Computed values

Formula & Space group & Method & Result \\
\hline
Rb2SiGeH6 & Pm & MACE-MPA-0+D3(BJ) (machine-learned potential) & conventional cell volume 177.1 Å³; number of formula units Z 1 \\
KSnP & P63mc & DFT (PBE) & unit-cell volume (6 atoms) 182.2 Å³; volume per atom 30.37 Å³ \\
Rb3K3Hg3Te2Se & Imm2 & r2SCAN meta-GGA & cell volume V 870.7 Å³; number of atoms in the cell 24 \\
hexagonal close-packed iridium & - & MEAM (force field) & volume of the unit cell (2 atoms) 28.34 Å³ \\